First-principles data

## Cu2CdGeTe2S2 (space group C2)
r2SCAN meta-GGA results
average electronic contribution to the dielectric constant: 11.31

## YRhTe (space group F-43m)
r2SCAN meta-GGA results
average electronic contribution to the dielectric constant: 14.96

## tetragonal Ba8HfTi7O24 (space group I4mm, #107)
r2SCAN meta-GGA results
average electronic contribution to the dielectric constant: 5.36